Calculated properties

compound	space group	system	functional	remark	result
La3Y13O24	C2	hole carriers	HSE06 + spin-orbit coupling	-	S at carrier concentration 1e+18 cm⁻³ and T = 300 K 667 μV/K; S at carrier concentration 1e+19 cm⁻³ and T = 300 K 469 μV/K; S at carrier concentration 1e+20 cm⁻³ and T = 300 K 271 μV/K; S at carrier concentration 1e+21 cm⁻³ and T = 300 K 74 μV/K
LuGaO3	P63cm	hole carriers	r2SCAN + spin-orbit coupling	The holes are so heavy that they may hop rather than move in bands, which the calculation assumes	S at carrier concentration 1e+18 cm⁻³ and T = 300 K 725 μV/K; S at carrier concentration 1e+19 cm⁻³ and T = 300 K 527 μV/K; S at carrier concentration 1e+20 cm⁻³ and T = 300 K 330 μV/K; S at carrier concentration 1e+21 cm⁻³ and T = 300 K 143 μV/K
AgAlTeSe	Cc	electron carriers	HSE06 + spin-orbit coupling	-	S at carrier concentration 1e+18 cm⁻³ and T = 300 K -256 μV/K; S at carrier concentration 1e+19 cm⁻³ and T = 300 K -95 μV/K; S at carrier concentration 1e+20 cm⁻³ and T = 300 K -25 μV/K
ZnAlON	Pmc21	holes	HSE06 + spin-orbit coupling	-	S at carrier concentration 1e+18 cm⁻³ and T = 300 K 602 μV/K; S at carrier concentration 1e+19 cm⁻³ and T = 300 K 405 μV/K; S at carrier concentration 1e+20 cm⁻³ and T = 300 K 222 μV/K; S at carrier concentration 1e+21 cm⁻³ and T = 300 K 77 μV/K
As2SeS2	P21/c	electrons	HSE06 + spin-orbit coupling	-	S at carrier concentration 1e+18 cm⁻³ and T = 300 K -446 μV/K; S at carrier concentration 1e+19 cm⁻³ and T = 300 K -252 μV/K; S at carrier concentration 1e+20 cm⁻³ and T = 300 K -90 μV/K; S at carrier concentration 1e+21 cm⁻³ and T = 300 K -9 μV/K
Mg2ZnSeS2	Cmc21	hole carriers	HSE06 + spin-orbit coupling	-	S at carrier concentration 1e+18 cm⁻³ and T = 300 K 574 μV/K; S at carrier concentration 1e+19 cm⁻³ and T = 300 K 378 μV/K; S at carrier concentration 1e+20 cm⁻³ and T = 300 K 199 μV/K; S at carrier concentration 1e+21 cm⁻³ and T = 300 K 71 μV/K
InSbSe	Cm	electrons	r2SCAN + spin-orbit coupling	-	S at carrier concentration 1e+18 cm⁻³ and T = 300 K -333 μV/K; S at carrier concentration 1e+19 cm⁻³ and T = 300 K -151 μV/K; S at carrier concentration 1e+20 cm⁻³ and T = 300 K -55 μV/K; S at carrier concentration 1e+21 cm⁻³ and T = 300 K -46 μV/K
CaPbO3	Pnma	holes	HSE06 + spin-orbit coupling	-	S at carrier concentration 1e+18 cm⁻³ and T = 300 K 576 μV/K; S at carrier concentration 1e+19 cm⁻³ and T = 300 K 381 μV/K; S at carrier concentration 1e+20 cm⁻³ and T = 300 K 217 μV/K; S at carrier concentration 1e+21 cm⁻³ and T = 300 K 108 μV/K
Sr3SnSe4	Pmm2	electrons	r2SCAN + spin-orbit coupling	The undoped crystal's own electrons and holes change the coefficient by 10 μV/K or more up to 10¹⁸ per cm³ at 900 K, and the second set's often at heavier doping and lower temperature too. Those values hang on the gap, and on giving electrons and holes the same relaxation time. r2SCAN usually makes a gap too narrow. HSE06 gives these bands a gap of 0.98 eV	S at carrier concentration 1e+18 cm⁻³ and T = 300 K -386 μV/K; S at carrier concentration 1e+19 cm⁻³ and T = 300 K -192 μV/K; S at carrier concentration 1e+20 cm⁻³ and T = 300 K -43 μV/K
BaZr2F10	C2/c	holes	HSE06 + spin-orbit coupling	The holes are so heavy that they may hop rather than move in bands, which the calculation assumes	S at carrier concentration 1e+18 cm⁻³ and T = 300 K 770 μV/K; S at carrier concentration 1e+19 cm⁻³ and T = 300 K 572 μV/K; S at carrier concentration 1e+20 cm⁻³ and T = 300 K 373 μV/K; S at carrier concentration 1e+21 cm⁻³ and T = 300 K 170 μV/K
Nd2BiN	P4/nmm	electrons	r2SCAN + spin-orbit coupling	The undoped crystal's own electrons and holes change the coefficient by 10 μV/K or more up to 10²⁰ per cm³ at 300 K, up to 10²⁰ at 600 K and up to 10²¹ at 900 K, and the second set's often at heavier doping and lower temperature too. Those values, of which some even have their sign reversed, hang on the overlap, and on giving electrons and holes the same relaxation time. r2SCAN can close a real gap. In the DFT code and without spin-orbit coupling, HSE06 gives these bands no gap	S at carrier concentration 1e+18 cm⁻³ and T = 300 K 10 μV/K; S at carrier concentration 1e+19 cm⁻³ and T = 300 K 10 μV/K; S at carrier concentration 1e+20 cm⁻³ and T = 300 K 7 μV/K; S at carrier concentration 1e+21 cm⁻³ and T = 300 K -27 μV/K
Cu4SnP10	R3m	electron carriers	HSE06 + spin-orbit coupling	-	S at carrier concentration 1e+18 cm⁻³ and T = 300 K -317 μV/K; S at carrier concentration 1e+19 cm⁻³ and T = 300 K -163 μV/K; S at carrier concentration 1e+20 cm⁻³ and T = 300 K -84 μV/K; S at carrier concentration 1e+21 cm⁻³ and T = 300 K -35 μV/K
Ag3CrO4Cl	P4/nmm	electron carriers	HSE06 + spin-orbit coupling	-	S at carrier concentration 1e+18 cm⁻³ and T = 300 K -612 μV/K; S at carrier concentration 1e+19 cm⁻³ and T = 300 K -416 μV/K; S at carrier concentration 1e+20 cm⁻³ and T = 300 K -229 μV/K; S at carrier concentration 1e+21 cm⁻³ and T = 300 K -84 μV/K
BiSbTe3	R3m	holes	r2SCAN + spin-orbit coupling	The undoped crystal's own electrons and holes change the coefficient by 10 μV/K or more up to 10¹⁹ per cm³ at 300 K, up to 10²⁰ at 600 K and up to 10²⁰ at 900 K, and the second set's often at heavier doping and lower temperature too. Those values hang on the gap, and on giving electrons and holes the same relaxation time. r2SCAN usually makes a gap too narrow. HSE06 gives these bands a gap of 0.06 eV	S at carrier concentration 1e+18 cm⁻³ and T = 300 K 57 μV/K; S at carrier concentration 1e+19 cm⁻³ and T = 300 K 174 μV/K; S at carrier concentration 1e+20 cm⁻³ and T = 300 K 113 μV/K; S at carrier concentration 1e+21 cm⁻³ and T = 300 K 33 μV/K
chalcopyrite CuBSe2	-	hole carriers	r2SCAN + spin-orbit coupling	-	S at carrier concentration 1e+18 cm⁻³ and T = 300 K 421 μV/K; S at carrier concentration 1e+19 cm⁻³ and T = 300 K 235 μV/K; S at carrier concentration 1e+20 cm⁻³ and T = 300 K 115 μV/K; S at carrier concentration 1e+21 cm⁻³ and T = 300 K 64 μV/K
Ge2TeSe	Pm	holes	r2SCAN + spin-orbit coupling	The undoped crystal's own electrons and holes change the coefficient by 10 μV/K or more up to 10¹⁸ per cm³ at 300 K, up to 10¹⁹ at 600 K and up to 10²⁰ at 900 K, and the second set's often at heavier doping and lower temperature too. Those values hang on the gap, and on giving electrons and holes the same relaxation time. r2SCAN usually makes a gap too narrow. HSE06 gives these bands a gap of 0.11 eV	S at carrier concentration 1e+18 cm⁻³ and T = 300 K 85 μV/K; S at carrier concentration 1e+19 cm⁻³ and T = 300 K 134 μV/K; S at carrier concentration 1e+20 cm⁻³ and T = 300 K 100 μV/K; S at carrier concentration 1e+21 cm⁻³ and T = 300 K 36 μV/K
TiNb3O6	R-3	electron carriers	r2SCAN+U + spin-orbit coupling	The undoped crystal's own electrons and holes change the coefficient by 10 μV/K or more up to 10¹⁸ per cm³ at 600 K and up to 10²⁰ at 900 K, and the second set's often at heavier doping and lower temperature too. Those values, of which some even have their sign reversed, hang on the gap, and on giving electrons and holes the same relaxation time. HSE06 gives these bands a gap of 1.36 eV	S at carrier concentration 1e+18 cm⁻³ and T = 300 K -715 μV/K; S at carrier concentration 1e+19 cm⁻³ and T = 300 K -517 μV/K; S at carrier concentration 1e+20 cm⁻³ and T = 300 K -320 μV/K; S at carrier concentration 1e+21 cm⁻³ and T = 300 K -131 μV/K
KC6O3NH2Cl2	P-1	holes	r2SCAN + spin-orbit coupling	-	S at carrier concentration 1e+18 cm⁻³ and T = 300 K 634 μV/K; S at carrier concentration 1e+19 cm⁻³ and T = 300 K 436 μV/K; S at carrier concentration 1e+20 cm⁻³ and T = 300 K 238 μV/K; S at carrier concentration 1e+21 cm⁻³ and T = 300 K 59 μV/K
rhombohedral BaCeO3	R-3c	electron carriers	r2SCAN + spin-orbit coupling	The electrons are so heavy that they may hop rather than move in bands, which the calculation assumes	S at carrier concentration 1e+18 cm⁻³ and T = 300 K -839 μV/K; S at carrier concentration 1e+19 cm⁻³ and T = 300 K -641 μV/K; S at carrier concentration 1e+20 cm⁻³ and T = 300 K -443 μV/K; S at carrier concentration 1e+21 cm⁻³ and T = 300 K -245 μV/K
LuBi2O4Cl	P4/mmm	hole carriers	HSE06 + spin-orbit coupling	-	S at carrier concentration 1e+18 cm⁻³ and T = 300 K 572 μV/K; S at carrier concentration 1e+19 cm⁻³ and T = 300 K 374 μV/K; S at carrier concentration 1e+20 cm⁻³ and T = 300 K 186 μV/K; S at carrier concentration 1e+21 cm⁻³ and T = 300 K 66 μV/K
Ag3Ga(PO4)2	C2/m	hole carriers	r2SCAN + spin-orbit coupling	-	S at carrier concentration 1e+18 cm⁻³ and T = 300 K 748 μV/K; S at carrier concentration 1e+19 cm⁻³ and T = 300 K 549 μV/K; S at carrier concentration 1e+20 cm⁻³ and T = 300 K 352 μV/K; S at carrier concentration 1e+21 cm⁻³ and T = 300 K 160 μV/K
CuPt2S4	P2/m	electron carriers	HSE06 + spin-orbit coupling	-	S at carrier concentration 1e+18 cm⁻³ and T = 300 K -384 μV/K; S at carrier concentration 1e+19 cm⁻³ and T = 300 K -210 μV/K; S at carrier concentration 1e+20 cm⁻³ and T = 300 K -118 μV/K; S at carrier concentration 1e+21 cm⁻³ and T = 300 K -50 μV/K
Re2SbO6	C2/c	electron carriers	r2SCAN + spin-orbit coupling	The undoped crystal's own electrons and holes change the coefficient by 10 μV/K or more up to 10²¹ per cm³ at 300 K, up to 10²¹ at 600 K and up to 10²¹ at 900 K, and the second set's often at heavier doping and lower temperature too. Those values hang on the overlap, and on giving electrons and holes the same relaxation time. r2SCAN can close a real gap. HSE06 gives these bands no gap	S at carrier concentration 1e+18 cm⁻³ and T = 300 K -9 μV/K; S at carrier concentration 1e+19 cm⁻³ and T = 300 K -9 μV/K; S at carrier concentration 1e+20 cm⁻³ and T = 300 K -9 μV/K; S at carrier concentration 1e+21 cm⁻³ and T = 300 K -3 μV/K
antifluorite Na2S	Fm-3m	electron carriers	HSE06 + spin-orbit coupling	-	S at carrier concentration 1e+18 cm⁻³ and T = 300 K -342 μV/K; S at carrier concentration 1e+19 cm⁻³ and T = 300 K -159 μV/K; S at carrier concentration 1e+20 cm⁻³ and T = 300 K -44 μV/K
BaPd2S4	P21/m	electrons	HSE06 + spin-orbit coupling	-	S at carrier concentration 1e+18 cm⁻³ and T = 300 K -484 μV/K; S at carrier concentration 1e+19 cm⁻³ and T = 300 K -288 μV/K; S at carrier concentration 1e+20 cm⁻³ and T = 300 K -113 μV/K; S at carrier concentration 1e+21 cm⁻³ and T = 300 K -28 μV/K
AsTe	P-3m1	holes	r2SCAN + spin-orbit coupling	The undoped crystal's own electrons and holes change the coefficient by 10 μV/K or more up to 10¹⁹ per cm³ at 300 K, up to 10²⁰ at 600 K and up to 10²⁰ at 900 K, and the second set's often at heavier doping and lower temperature too. Those values, of which some even have their sign reversed, hang on the overlap, and on giving electrons and holes the same relaxation time. r2SCAN can close a real gap	S at carrier concentration 1e+18 cm⁻³ and T = 300 K -34 μV/K; S at carrier concentration 1e+20 cm⁻³ and T = 300 K 88 μV/K; S at carrier concentration 1e+21 cm⁻³ and T = 300 K 10 μV/K
Ca6Si2O	Fm-3m	holes	HSE06 + spin-orbit coupling	-	S at carrier concentration 1e+18 cm⁻³ and T = 300 K 645 μV/K; S at carrier concentration 1e+19 cm⁻³ and T = 300 K 447 μV/K; S at carrier concentration 1e+20 cm⁻³ and T = 300 K 256 μV/K; S at carrier concentration 1e+21 cm⁻³ and T = 300 K 97 μV/K
TmBi	Fm-3m	hole carriers	HSE06	-	S at carrier concentration 1e+18 cm⁻³ and T = 300 K -5 μV/K; S at carrier concentration 1e+19 cm⁻³ and T = 300 K -5 μV/K; S at carrier concentration 1e+20 cm⁻³ and T = 300 K -5 μV/K; S at carrier concentration 1e+21 cm⁻³ and T = 300 K 6 μV/K
Cu2BeSiSe4	I-42m	electrons	r2SCAN + spin-orbit coupling	The undoped crystal's own electrons and holes change the coefficient by 10 μV/K or more up to 10¹⁸ per cm³ at 900 K, and the second set's often at heavier doping and lower temperature too. Those values hang on the gap, and on giving electrons and holes the same relaxation time. r2SCAN usually makes a gap too narrow. HSE06 gives these bands a gap of 1.63 eV	S at carrier concentration 1e+18 cm⁻³ and T = 300 K -450 μV/K; S at carrier concentration 1e+19 cm⁻³ and T = 300 K -257 μV/K; S at carrier concentration 1e+20 cm⁻³ and T = 300 K -98 μV/K; S at carrier concentration 1e+21 cm⁻³ and T = 300 K -35 μV/K
Sn2Sb2Te5	P-3m1	electrons	r2SCAN + spin-orbit coupling	The undoped crystal's own electrons and holes change the coefficient by 10 μV/K or more up to 10²⁰ per cm³ at 300 K, up to 10²⁰ at 600 K and up to 10²¹ at 900 K, and the second set's often at heavier doping and lower temperature too. Those values, of which some even have their sign reversed, hang on the overlap, and on giving electrons and holes the same relaxation time. r2SCAN can close a real gap	S at carrier concentration 1e+18 cm⁻³ and T = 300 K 75 μV/K; S at carrier concentration 1e+19 cm⁻³ and T = 300 K 57 μV/K; S at carrier concentration 1e+20 cm⁻³ and T = 300 K -78 μV/K; S at carrier concentration 1e+21 cm⁻³ and T = 300 K -38 μV/K
Ca5Ga2Sb6	Pbam	electron carriers	r2SCAN + spin-orbit coupling	The undoped crystal's own electrons and holes change the coefficient by 10 μV/K or more up to 10¹⁹ per cm³ at 300 K, up to 10²⁰ at 600 K and up to 10²⁰ at 900 K, and the second set's often at heavier doping and lower temperature too. Those values hang on the gap, and on giving electrons and holes the same relaxation time. r2SCAN usually makes a gap too narrow. HSE06 gives these bands a gap of 0.30 eV	S at carrier concentration 1e+18 cm⁻³ and T = 300 K -85 μV/K; S at carrier concentration 1e+19 cm⁻³ and T = 300 K -224 μV/K; S at carrier concentration 1e+20 cm⁻³ and T = 300 K -102 μV/K; S at carrier concentration 1e+21 cm⁻³ and T = 300 K -3 μV/K
Hg(NH2)Cl	Pmma	electron carriers	HSE06 + spin-orbit coupling	-	S at carrier concentration 1e+18 cm⁻³ and T = 300 K -425 μV/K; S at carrier concentration 1e+19 cm⁻³ and T = 300 K -232 μV/K; S at carrier concentration 1e+20 cm⁻³ and T = 300 K -78 μV/K